compound  space group  theory  result
rhombohedral GaSCl  R3m  PET-OMat-S+D3(BJ) (machine-learned potential)  cell volume V (hexagonal axes, 9 atoms) 211.7 Å³
hexagonal close-packed potassium  -  RPBE  unit cell volume (2 atoms) 134.2 Å³